Computed values

## HfCo2P2 in I4/mmm
DFT-r2SCAN results
net magnetic moment μ: 0.00 μ_B/atom

## Fe<sub>2</sub>(C<sub>2</sub>O<sub>4</sub>)(HPO<sub>4</sub>)<sub>2</sub>·4H<sub>2</sub>O in P2<sub>1</sub>/c
r²SCAN+U+rVV10 results
Pugh's ductility index (B/G): 1.87
compressional wave velocity: 5.22 km s⁻¹
transverse sound velocity: 2.92 km s⁻¹
average elastic wave velocity v<sub>m</sub>: 3.25 km s⁻¹
Debye temp.: 459 K
minimum lattice thermal conductivity κ<sub>min</sub>: 1.4 W/mK

## CsFeMo2O8 in P-3, #147
r²SCAN+U shifted to the HSE06 gap results
threshold energy for direct absorption of 1 per micrometer: 4.09 eV
computed optical absorption onset relative to E<sub>g</sub>: 0.13 eV
threshold energy for direct absorption of 10 per micrometer: 4.42 eV
α<sub>direct</sub> at λ = 589 nm: 0.00 per μm
maximum theoretical PV efficiency for a 0.5-micrometer-thick absorber (direct absorption only): 0.0 %

## YbPdTl in P31m, substitutional zinc impurity at the thallium site, 1 in every 9 substituted
DFT-r2SCAN results
ΔE<sub>sub</sub>: 0.00 eV

## C<sub>10</sub>H<sub>18</sub>O<sub>5</sub> in C2
r²SCAN+rVV10 results
average Bader charge of C: 0.39 e
average Bader charge of H: 0.10 e
average Bader charge of O: -1.15 e

## CaNiN2 in C2/m
PET-OMat, harmonic, on a structure that the potential relaxed and DFT didn't results
frequency of the softest zone-centre optic mode with a machine-learning interatomic potential (negative when imaginary): 88 cm-1
MLIP highest zone-center phonon frequency without the non-analytical correction: 1947 cm-1
lowest cell-doubling zone-boundary phonon frequency (MLIP, imaginary modes shown as negative): 34 cm-1
imaginary soft-mode frequency from an ML potential (most negative value, 0 if none): 0 cm-1
phonon ω<sub>max</sub> (MLIP): 1947 cm-1
average phonon frequency from a machine-learning interatomic potential: 376 cm-1

## TiO in P-62m
r²SCAN+U results
rms atomic displacement of titanium per Cartesian direction at 0 K: 0.037 Å
rms atomic displacement of oxygen per Cartesian direction at 0 K: 0.049 Å

## Zn<sub>5</sub>Al in Cmmm
DFT-r2SCAN results
interband imaginary permittivity ε″ at 3 eV: 14
interband imaginary permittivity ε″ at 5 eV: 1.6

## SrCaAs<sub>2</sub>O<sub>7</sub> in P-1
DFT-r2SCAN results
average Bader charge of Sr: 1.70 e
average Bader charge of Ca: 1.65 e
average Bader charge of As: 2.82 e
average Bader charge of O: -1.28 e

## Ru<sub>2</sub>VO<sub>7</sub> in P2/c
r²SCAN+rVV10 results
density ρ: 5.88 g cm⁻³
energy relative to the most stable decomposition products: 10 meV atom⁻¹
energy of cohesion: 5.44 eV atom⁻¹

## ordered Hf<sub>0.75</sub>Ti<sub>0.25</sub>Fe<sub>2</sub> in R3m
DFT-PBEsol results
remark: doubtful
lattice parameter along the a axis: 4.828 Å
c: 23.66 Å
density ρ: 10.75 g cm⁻³
⟨d<sub>NN</sub>⟩: 2.537 Å
shortest center-to-vertex distance in the Hf coordination polyhedron: 2.780 Å
distance from Hf to its farthest first-shell neighbor: 2.989 Å

## NiCu2Zn3 in P4/mmm
DFT (LDA) results
average DOS within approximately ±0.2 eV of the Fermi level: 0.329 states/eV per atom

## Ca<sub>2</sub>Rh<sub>3</sub>As in R-3m
DFT-r2SCAN results
B<sub>0</sub>: 127 GPa

## La4Ag5Sb7 in I-42m
r²SCAN+rVV10 results
interband ε<sub>2</sub> averaged over 800–2500 nm: 15

## HfTaMoO6 in P21/c
r²SCAN+U+rVV10 results
B<sub>0</sub>: 207 GPa

## ScNb<sub>2</sub>Al in P4/mmm
DFT-r2SCAN results
colour parameter L*: 80
CIELAB red-green coordinate a*: 2
color parameter b*: 0.00
metric chroma C*<sub>ab</sub>: 2